{"compound": "In2Ta3Se6", "space_group": "P-6m2", "method": "r2SCAN+rVV10", "⟨ε2^inter⟩ (800–2500 nm)": 16}
{"compound": "ScRu₂Ga", "space_group": "#123", "method": "DFT (r2SCAN)", "⟨ε2^inter⟩ (800–2500 nm)": 16}
{"compound": "Ti4Ga2CN", "space_group": "P-3m1", "method": "DFT (r2SCAN)", "⟨ε2^inter⟩ (800–2500 nm)": 29}
{"compound": "AlZr₄N₂S", "space_group": "#187", "method": "DFT (r2SCAN)", "⟨ε2^inter⟩ (800–2500 nm)": 34}
{"compound": "PdAg₄Au", "space_group": "#12", "method": "DFT (r2SCAN)", "⟨ε2^inter⟩ (800–2500 nm)": 23}
{"compound": "EuIr₂Ge₂", "space_group": "#139", "method": "DFT (r2SCAN)", "⟨ε2^inter⟩ (800–2500 nm)": 24}
{"compound": "Sc₂Ir₅AlSi₂", "space_group": "#127", "method": "DFT (r2SCAN)", "⟨ε2^inter⟩ (800–2500 nm)": 22}
{"compound": "Ni3PdGa3Al", "space_group": "R3", "method": "DFT (r2SCAN)", "⟨ε2^inter⟩ (800–2500 nm)": 38}
{"compound": "Rh₅Pt₄Zn", "space_group": "#47", "method": "DFT (r2SCAN)", "⟨ε2^inter⟩ (800–2500 nm)": 88}
{"compound": "VRhIrGa", "space_group": "#119", "method": "DFT (r2SCAN)", "⟨ε2^inter⟩ (800–2500 nm)": 26}
{"compound": "Y2Cu6Zn", "space_group": "P-3m1", "method": "DFT (r2SCAN)", "⟨ε2^inter⟩ (800–2500 nm)": 50}
{"compound": "HfCoPt2", "space_group": "I4/mmm", "method": "DFT (r2SCAN)", "⟨ε2^inter⟩ (800–2500 nm)": 16}
{"compound": "La2Ni3RuSi4", "space_group": "P-4m2", "method": "DFT (r2SCAN)", "⟨ε2^inter⟩ (800–2500 nm)": 35}
{"compound": "Dy₂Pd₂Pb", "space_group": "#127", "method": "DFT (r2SCAN)", "⟨ε2^inter⟩ (800–2500 nm)": 35}
{"compound": "Cu2AuSiSe4", "space_group": "I-42m", "method": "DFT (r2SCAN)", "⟨ε2^inter⟩ (800–2500 nm)": 7.3}
{"compound": "ordered Mo₂In₀.₅Ga₀.₅C", "space_group": "#187", "method": "DFT (r2SCAN)", "⟨ε2^inter⟩ (800–2500 nm)": 34}
{"compound": "YbMnSi", "space_group": "#62", "method": "DFT (r2SCAN)", "⟨ε2^inter⟩ (800–2500 nm)": 23}
{"compound": "Ag₃Au₈In₂", "space_group": "#65", "method": "DFT (r2SCAN)", "⟨ε2^inter⟩ (800–2500 nm)": 42}
{"compound": "MgPd15Cu4", "space_group": "P4/mmm", "method": "DFT (r2SCAN)", "⟨ε2^inter⟩ (800–2500 nm)": 38}
{"compound": "Sr₃Pd₄P₄", "space_group": "#47", "method": "DFT (r2SCAN)", "⟨ε2^inter⟩ (800–2500 nm)": 18}
{"compound": "ZrRhIrPt", "space_group": "#47", "method": "DFT (r2SCAN)", "⟨ε2^inter⟩ (800–2500 nm)": 30}
{"compound": "Ba₂ZnSn₃", "space_group": "#69", "method": "DFT (r2SCAN)", "⟨ε2^inter⟩ (800–2500 nm)": 15}
{"compound": "HfRhGe₂", "space_group": "#55", "method": "DFT (r2SCAN)", "⟨ε2^inter⟩ (800–2500 nm)": 36}
{"compound": "Zr₄IrAu", "space_group": "#123", "method": "DFT (r2SCAN)", "⟨ε2^inter⟩ (800–2500 nm)": 46}
{"compound": "Y₃Ir₂PdIn₃", "space_group": "#189", "method": "DFT (r2SCAN)", "⟨ε2^inter⟩ (800–2500 nm)": 36}
{"compound": "Ta₂NbAl₂", "space_group": "#127", "method": "DFT (r2SCAN)", "⟨ε2^inter⟩ (800–2500 nm)": 33}
{"compound": "FePd (iron palladium)", "space_group": "#129", "method": "DFT (r2SCAN)", "⟨ε2^inter⟩ (800–2500 nm)": 36}
{"compound": "La₂MgIr₃Sn₄", "space_group": "#115", "method": "DFT (r2SCAN)", "⟨ε2^inter⟩ (800–2500 nm)": 33}
{"compound": "PtCd₂Ga", "space_group": "#194", "method": "DFT (r2SCAN)", "⟨ε2^inter⟩ (800–2500 nm)": 12}
{"compound": "Ag₄Au₈Si", "space_group": "#25", "method": "DFT (r2SCAN)", "⟨ε2^inter⟩ (800–2500 nm)": 56}